DFT results

Compound & Symmetry & Theory & Result \\
\hline
MgInN2 & I-42d & r2SCAN+rVV10 & spin polarization P of the electric current (P < 0 for minority spin) -100 %; rms electron velocity at the Fermi level 2.85 10⁵ m/s; smallest principal plasma frequency 2.43 eV; resistivity scaling figure of merit ρ_0 × λ 22.8 10⁻¹⁶ Ω m²; resistivity–mean free path product along the most favorable axis 21.2 10⁻¹⁶ Ω m²; ρλ figure of merit along the least favorable axis 26.9 10⁻¹⁶ Ω m² \\
SrCu5Al7 & Imm2, #44 & r²SCAN & spin polarization P of the electric current (P < 0 for minority spin) 0.00 %; smallest principal plasma frequency 4.67 eV; free-carrier plasma frequency along the direction where it is highest 5.66 eV; resistivity scaling figure of merit ρ_0 × λ 15.9 10⁻¹⁶ Ω m²; resistivity–mean free path product along the most favorable axis 13.0 10⁻¹⁶ Ω m²; ρλ figure of merit along the least favorable axis 18.4 10⁻¹⁶ Ω m² \\
TaBe & Cmcm & r²SCAN & spin polarization P of the electric current (P < 0 for minority spin) 0.00 %; smallest principal plasma frequency 4.67 eV; free-carrier plasma frequency along the direction where it is highest 6.18 eV; resistivity scaling figure of merit ρ_0 × λ 8.9 10⁻¹⁶ Ω m²; resistivity–mean free path product along the most favorable axis 6.3 10⁻¹⁶ Ω m²; ρλ figure of merit along the least favorable axis 11.6 10⁻¹⁶ Ω m² \\
Sc3CCl3 & I4132 & r²SCAN & spin polarization P of the electric current (P < 0 for minority spin) 0.00 %; smallest principal plasma frequency 1.80 eV; free-carrier plasma frequency along the direction where it is highest 1.80 eV; resistivity scaling figure of merit ρ_0 × λ 44.2 10⁻¹⁶ Ω m²; resistivity–mean free path product along the most favorable axis 44.2 10⁻¹⁶ Ω m²; ρλ figure of merit along the least favorable axis 44.2 10⁻¹⁶ Ω m² \\
Nb2Ru3Zn & Cmmm, #65 & r²SCAN & spin polarization P of the electric current (P < 0 for minority spin) 0.00 %; smallest principal plasma frequency 2.64 eV; free-carrier plasma frequency along the direction where it is highest 3.72 eV; resistivity scaling figure of merit ρ_0 × λ 25.6 10⁻¹⁶ Ω m²; resistivity–mean free path product along the most favorable axis 18.6 10⁻¹⁶ Ω m²; ρλ figure of merit along the least favorable axis 39.5 10⁻¹⁶ Ω m² \\
ZrAg2 & I4/mmm, #139 & r²SCAN & spin polarization P of the electric current (P < 0 for minority spin) 0.00 %; smallest principal plasma frequency 2.36 eV; free-carrier plasma frequency along the direction where it is highest 3.24 eV; resistivity scaling figure of merit ρ_0 × λ 27.0 10⁻¹⁶ Ω m²; resistivity–mean free path product along the most favorable axis 22.4 10⁻¹⁶ Ω m²; ρλ figure of merit along the least favorable axis 46.4 10⁻¹⁶ Ω m² \\
CaMo6Se8 & R-3, #148 & r2SCAN+rVV10 & spin polarization P of the electric current (P < 0 for minority spin) 0.00 %; rms electron velocity at the Fermi level 1.35 10⁵ m/s; smallest principal plasma frequency 1.08 eV; resistivity scaling figure of merit ρ_0 × λ 66.3 10⁻¹⁶ Ω m²; resistivity–mean free path product along the most favorable axis 61.5 10⁻¹⁶ Ω m²; ρλ figure of merit along the least favorable axis 69.0 10⁻¹⁶ Ω m² \\
Ti5Si3N & P63/mcm & r²SCAN & spin polarization P of the electric current (P < 0 for minority spin) 0.00 %; smallest principal plasma frequency 2.28 eV; free-carrier plasma frequency along the direction where it is highest 3.07 eV; resistivity scaling figure of merit ρ_0 × λ 22.2 10⁻¹⁶ Ω m²; resistivity–mean free path product along the most favorable axis 15.9 10⁻¹⁶ Ω m²; ρλ figure of merit along the least favorable axis 27.6 10⁻¹⁶ Ω m² \\
Hf3B4 & Immm, #71 & r²SCAN & spin polarization P of the electric current (P < 0 for minority spin) 0.00 %; smallest principal plasma frequency 3.31 eV; free-carrier plasma frequency along the direction where it is highest 5.65 eV; resistivity scaling figure of merit ρ_0 × λ 16.3 10⁻¹⁶ Ω m²; resistivity–mean free path product along the most favorable axis 9.8 10⁻¹⁶ Ω m²; ρλ figure of merit along the least favorable axis 26.6 10⁻¹⁶ Ω m² \\
BaNb3O6 & P6_322, #182 & r²SCAN & spin polarization P of the electric current (P < 0 for minority spin) 0.00 %; smallest principal plasma frequency 0.14 eV; free-carrier plasma frequency along the direction where it is highest 2.44 eV; resistivity scaling figure of merit ρ_0 × λ 41.4 10⁻¹⁶ Ω m²; resistivity–mean free path product along the most favorable axis 27.7 10⁻¹⁶ Ω m²; rms electron velocity at the Fermi level 2.94 10⁵ m/s \\